DFT results

Calculations on Zr3Rh9Sn3Si2 in P-62m with DFT-r2SCAN yield an electric field gradient V$_{zz}$ at Si of -2.11 ×10²¹ V/m² and a Si quadrupolar asymmetry parameter η$_Q$ of 0.00.
With r2SCAN+SOC, we obtain for holes in sodium thorium fluoride Na2ThF6 in P321 (remark: The holes are so heavy that they may hop rather than move in bands, which the calculation assumes) a thermopower S with 1e+18 carriers/cm³ at 900 K of 859 μV/K, a thermopower S with 1e+19 carriers/cm³ at 900 K of 661 μV/K, a thermopower S with 1e+20 carriers/cm³ at 900 K of 463 μV/K and a thermopower S with 1e+21 carriers/cm³ at 900 K of 264 μV/K.
With r2SCAN+rVV10, we obtain for Cs$_2$RbAg$_3$P$_2$ in R$\bar{3}$m a ΔE$_{hull}$ of 33 meV atom⁻¹, an atomisation energy per atom of 2.75 eV per atom and a mass density of 5.06 g cm⁻³.
With r2SCAN+rVV10 with HSE06 band edges, we obtain for the F$_\text{Te}$ defect in Te in R$\bar{3}$ a (+/−) thermodynamic transition level above the valence band edge of 0.17 eV and a (+/−) thermodynamic transition level below the conduction band edge of 0.72 eV.
With DFT-r2SCAN, we obtain for AgPdF$_5$ in Immm a paramagnetic Curie–Weiss temperature of 124 K.
Calculations on BaF$_2$(111)/SnTe(111) with r2SCAN+rVV10 yield a work of interfacial separation of 0.290 J m⁻², a minimum atom–atom distance between film and substrate of 2.84 Å and an interfacial dipole energy of -0.591 eV.
With DFT-r2SCAN, we obtain for Ta$_4$AlC$_3$ MAX phase (T/K = 300) a 3rd-order/2nd-order force ratio in percent for thermal displacements with classical statistics of 12, a 100 × τ$_{4ph}$⁻¹/τ$_{total}$⁻¹ for heat-carrying modes of 11 and a wave-like tunneling share of κ$_L$ in percent of 0.00.
Calculations on ZnV$_2$O$_4$ in I4$_1$/a with r2SCAN+U, with HSE06's ε∞ yield a static k value of 11.6.
Calculations on SrCaRu$_4$P$_4$ in Cmmm with PET-OMAD-S (machine-learned potential) yield a bulk elastic modulus of 81 GPa.
Calculations on electron transport in Na$_4$P$_2$S$_6$ in C2/m with r2SCAN+SOC yield a thermopower S with 1e+18 carriers/cm³ at 900 K of -652 μV/K, a thermopower S with 1e+19 carriers/cm³ at 900 K of -454 μV/K, a thermopower S with 1e+20 carriers/cm³ at 900 K of -264 μV/K and a thermopower S with 1e+21 carriers/cm³ at 900 K of -102 μV/K.
With r2SCAN shifted to the HSE06 gap, we obtain for LiPuF4 in I41/a a refractive index at 589 nm (E ⊥ c) of 1.55 and a real part of the refractive index for E ∥ c at 589 nm of 1.57.
Calculations on InHf$_4$N$_4$ in I4/m with DFT-r2SCAN yield a D(E) averaged from about 0.2 eV below to about 0.2 eV above E$_F$ of 0.345 states/eV per atom.
With r2SCAN+rVV10, we obtain for Li3VS4 in P-43m a S quadrupolar asymmetry parameter η$_Q$ of 0.00, a magnitude of C$_Q$(S) of 1.87 MHz and a highest pure quadrupole resonance frequency of sulfur of 0.935 MHz.
Calculations on SrB2S4 in Cccm (at 600 K) with DFT-r2SCAN yield a κ$_{lat}$ of 4.4 W/(m K), a κ$_L$ (isotopically pure) of 4.5 W/(m K), a κ$_{ph}$ with boundary scattering for 100 nm grains of 3.6 W/(m K), a lattice thermal diffusivity of 2.2 mm²/s, a volumetric heat capacity at constant volume of 1.96 MJ/(m³ K) and a heat-capacity-weighted mean anharmonic linewidth relative to frequency (%) of 2.8.
Calculations on Fr2CdBr2Cl2 in I4/mmm with r2SCAN+rVV10 shifted to the HSE06 gap yield a refractive index at 589 nm (E ⊥ c) of 1.80 and a real part of the refractive index for E ∥ c at 589 nm of 1.83.
With DFT-r2SCAN, we obtain for Mo$_2$N in P6$_3$/mmc (remark: In frozen waves, with the same functional and other k-points, the mode nearest to the one at 31i cm⁻¹ lies at 11, so that frequency is doubtful) a dω_max/dP of 3.4 cm-1/GPa, a mode Grüneisen parameter γ of the highest optical phonon of 1.95, a minimum of −∂ln ω$_i$/∂ln V over modes with ω$_i$ ≥ 50 cm-1 of 1.22 and a B of 322 GPa. Experiment gives Mo2N (phase not stated) a bulk modulus of 301 GPa.
Calculations on the F$_\text{O}$ defect in Sc$_4$In$_2$O$_9$ in P$\bar{3}$c1 (6f (0.31, 0, 0.25), growth limit minimizing the defect's ΔH$_f$) with r2SCAN with HSE06 band edges yield a ΔH$_f$ (E$_F$ = E$_{VBM}$ + E$_g$/2) of -0.12 eV.
With r2SCAN+SOC, we obtain for V$_3$Te$_4$ in C2/m a MAE per unit volume of 0.86 MJ/m³, an anisotropy energy E$_{ani}$ of 0.31 meV per magnetic atom, an anisotropy field of 4.5 T, a κ (magnetic hardness) of 2.18, a theoretical maximum energy product of 45 kJ/m³ and a spin magnetization μ₀M of 0.48 T.
With DFT-r2SCAN, we obtain for TiNb$_5$Mn$_6$ in Immm (remark: metallic, and in good metals electrons carry most of the heat) a ratio of bulk to shear moduli (K/G) of 2.16, a longitudinal sound velocity of 6.63 km/s, a transverse sound velocity of 3.55 km/s, a Debye-averaged speed of sound of 3.96 km/s, a Debye temp. of 489 K and a minimum phonon thermal conductivity of 1.3 W/(m K).
Calculations on Ba3Cu2Zn in P4/mmm with DFT-r2SCAN (remark: metallic, and in good metals electrons carry most of the heat) yield a ratio of bulk to shear moduli (K/G) of 1.95, a longitudinal sound velocity of 2.80 km/s, a transverse sound velocity of 1.55 km/s, a Debye-averaged speed of sound of 1.73 km/s, a Debye temp. of 163 K and a minimum phonon thermal conductivity of 0.33 W/(m K).
With DFT-r2SCAN, we obtain for ordered Sn$_{0.75}$Ge$_{0.25}$S in R3 (gap: HSE06, wavelength: 1000, thickness: 500) a calculated Kane energy parameter of the lowest vertical band-to-band transition of 0.04 eV.
With r2SCAN+SOC, we obtain for the (10-10) surface of PdAu3Cu2In3 in P-62m (13.2 Å film) (remark: doubtful: it includes the strain energy of another functional's geometry) a surface energy γ of 1.02 J m⁻².
With r2SCAN+rVV10, we obtain for TlLa$_5$Te$_4$ in I4/m an avg. Bader charge (Tl) of -1.83 e, an avg. Bader charge (La) of 1.51 e and an avg. Bader charge (Te) of -1.43 e.
With a hydrogen-like model (on r2SCAN's band mass), we obtain for the Be$_\text{i}$ defect in ordered Sn$_{0.75}$Ge$_{0.25}$O$_2$ in Immm (remark: a hydrogen-like estimate) a donor ionization energy of 0.02 eV and a trap depth of the deepest defect level, relative to the nearest band edge of 0.08 eV.
With r2SCAN+rVV10 shifted to the HSE06 gap, we obtain for Sr$_2$SnS$_3$ in Immm a refractive index in the long-wavelength limit of 2.69, a high-frequency relative permittivity of 7.23, a n at 589 nm of 3.65, a birefringence in the long-wavelength limit of 0.505, a Δn(589 nm) of 2.294 and a direct optical absorption onset E$_{onset}$ at 1 μm⁻¹ of 2.19 eV.
Calculations on SmCoO$_3$ in Pnma with r2SCAN+U shifted to the HSE06 gap yield a refractive index in the long-wavelength limit of 2.39, a high-frequency relative permittivity of 5.69, a n at 589 nm of 2.53, a birefringence in the long-wavelength limit of 0.030, a Δn(589 nm) of 0.038 and an Abbe number of 11.
Calculations on Mn$_2$SiO$_5$ in Pnnm with r2SCAN+U yield a volume per atom of 12.2 Å³/atom.
Calculations on electron transport in InTa$_3$O$_9$ in P2$_1$/m with HSE06+SOC yield a thermopower S with 1e+18 carriers/cm³ at 900 K of -668 μV/K, a thermopower S with 1e+19 carriers/cm³ at 900 K of -470 μV/K, a thermopower S with 1e+20 carriers/cm³ at 900 K of -278 μV/K and a thermopower S with 1e+21 carriers/cm³ at 900 K of -118 μV/K.
Calculations on Sc$_2$C(0001)/hexagonal CdSe(0001)A with r2SCAN+rVV10 with HSE06 band edges (remark: this method failed a lab check: a barrier's change between two metals on one substrate) yield an electron Schottky barrier of -0.247 eV and a hole Schottky barrier of 1.70 eV.
With DFT-r2SCAN, we obtain for Sr4Mg3Ir2 in C2/m a DOS(E$_F$) of 0.55 per eV per atom.
Calculations on Y$_2$HfN$_3$ in I4/mmm with r2SCAN+D3(BJ)-ATM+SOC yield a D(E) averaged from about 0.4 eV below to about 0.4 eV above E$_F$ of 0.173 states/eV per atom.
Calculations on the H$_\text{i}$ defect in InSiSe$_3$ in P$\bar{3}$1m with DFT-HSE06 yield a (+/−) thermodynamic transition level above the valence band edge of 1.44 eV and a (+/−) thermodynamic transition level below the conduction band edge of 0.20 eV.